ZrSiC2 [P3m1, no. 156], biaxially strained by -1.5% in the (0001) plane; HSE06@PBE; calculated band gap 0.71 eV
cubic ZnS(110)/orthorhombic LaAsTe(001); r²SCAN+rVV10; work of separation 0.640 J/m²; shortest distance across 2.59 Å; interface dipole 0.527 eV